Simulation summary

cubic Si4C3Ge (P-43m, no. 215), +0.5% biaxial strain in the (001) plane / HSE06 / computed E_gap: 0.00 eV
orthorhombic AgAlTeS (I2_12_12_1, no. 24) / r2SCAN and r2SCAN+rVV10 (remark: has imaginary modes) / high-frequency dielectric constant ε_∞: 6.53 / RI: 2.56 / linear birefringence: 0.073 / reflectance R (hν < E_g): 0.191 / electronic polarizability: 15.6 Å³ per formula unit / largest ω_LO among the polar modes: 455 1/cm
trigonal ordered Rb0.5K1.5CdH4 (P-3m1, no. 164) / r²SCAN / ΔE_f: -0.18 eV per atom
Ti10Al3Sb3 (Fmm2) / r²SCAN / shear modulus: 71 GPa / E: 179 GPa
cubic TlAs(210) surface (F-43m, no. 216) / r²SCAN / surface energy per unit area: 0.37 J m⁻²
tetragonal In4GeSb2Te (I-42m, no. 121) / r²SCAN / ΔE_f: -0.24 eV per atom
SrS(100) on top of CsO(013) / r2SCAN+rVV10 / work of separation: 0.118 J m⁻² / closest atomic contact across the interface: 3.77 Å / interface dipole Δ: 0.683 eV
trigonal Mn3Si2Se6 (P-31c, no. 163) / r2SCAN+rVV10 / maximum local magnetic moment: 4.42 μB / magnetic polarization J: 0.24 T / min(E_non-FM) − E_FM: -59 meV per magnetic atom
tetragonal AgGaI4 (I-4, no. 82), gap: HSE06, wavelength: 193, period: 100, width: 30, height: 150 / Meep, on r2SCAN with the gap of HSE06 / wire-grid polarization extinction ratio (PER) at 193 nm: 36.5 dB / optical transmittance of the wire grid at a wavelength of 193 nm: 28 %
tetragonal Rb2ScCl5 (P4/mmm, no. 123) / r²SCAN / density: 2.491 g/cm^3 / mean NN distance: 2.745 Å / cell parameter a: 7.264 Å / unit-cell edge length c: 4.966 Å / mean Rb-site bond distance (CN = 10): 3.585 Å
monoclinic ScWN3 (P2_1/m, no. 11), point defect Dy_{Sc}, in equilibrium with the phases into which the crystal would decompose / r2SCAN with HSE06 band edges / defect formation energy with E_F halfway between the VBM and CBM: 0.25 eV
orthorhombic CuNiMnS4 (Imma, no. 74) / r²SCAN / mean atoms-in-molecules (AIM) basin volume for Cu: 13.3 Å3 / mean atoms-in-molecules (AIM) basin volume for Ni: 9.5 Å3 / mean atoms-in-molecules (AIM) basin volume for Mn: 9.0 Å3 / mean atoms-in-molecules (AIM) basin volume for S: 20.3 Å3
tetragonal Mg3PdZn2 (P4/mmm, no. 123) / r²SCAN / optical reflectivity R at 450 nm: 80 % / optical reflectivity R at 550 nm: 81 % / optical reflectivity R at 633 nm: 86 % / optical reflectivity R at 650 nm: 86 %
L12 Pt3Ag (Pm-3m), Y substituting for Ag, 12.5% Y / vdW-DF-C09 / DOS within ~0.4 eV of E_F: 0.886 states/eV per atom
Cs2SeN2 (R-3m) / MS2 (remark: doubtful: it includes the strain energy of another functional's geometry) / ΔE_f: -0.70 eV per atom
tetragonal GdNi9In2 (P4/mbm, no. 127) / r²SCAN / volume scaling exponent of the magnetic moment: 0.83 / inverse volume compressibility: 154 GPa
monoclinic K2AgYCl6 (P2_1/c, no. 14) / r2SCAN+rVV10 shifted to the HSE06 gap / refractive index at 589 nm in a direction 23° from the a axis: 1.74 / n (E ∥ b, λ = 589 nm): 1.75 / refractive index (589 nm, 57° from c): 1.75
Fr2AgInF6 (Fm-3m) / r2SCAN + spin-orbit coupling / spin splitting of the valence band: 0.00 meV / k-linear spin-splitting coefficient of the valence band: 0.00 eV Å / energy separation of the spin-split conduction bands: 0.00 meV / conduction-band spin-splitting coefficient α: 0.00 eV Å
tetragonal YbRu4B4 (I4_1/acd, no. 142) / r²SCAN / ΔE_f: -0.46 eV per atom
rhombohedral Ga7As6Sb (R3m, no. 160) / GFN1-xTB (tight binding) / mean atomic volume: 24.8 Å³ per atom
cubic Sc4RuAl (F-43m, no. 216) / r²SCAN / Sc 3d projected DOS at the Fermi level (states/eV per Sc atom): 0.95 / Ru 4d projected DOS at the Fermi level (states/eV per Ru atom): 0.35 / Al 3p projected DOS at the Fermi level (states/eV per Al atom): 0.41
hexagonal La3CuGeS7 (P6_3, no. 173) / r²SCAN / pressure coefficient dω/dp of the highest optical phonon: 5.2 cm-1/GPa / −∂ln ν/∂ln V for the topmost phonon mode: 0.80 / γ_min for phonon modes with ω ≥ 50 cm-1: 0.5 / incompressibility: 64 GPa
orthorhombic Ti2NbC2N (Immm, no. 71) / r²SCAN / mean atomic volume: 10.3 Å³ per atom
Ba3MnO5 (I4/mcm) / r²SCAN / mean atomic volume: 17.3 Å³ per atom